Computed values

When CaGeN2 [R-3m] is calculated with r²SCAN, the net spin moment is 0.0 μ_B/atom. When NaMn6Ge6 [P6/mmm] is calculated with r²SCAN, the density is 6.86 g/cm3, the ΔE vs. competing phases is 59 meV per atom, the cohesive energy is 3.48 eV atom⁻¹ and the density of states at the Fermi level is 0.28 per eV per atom.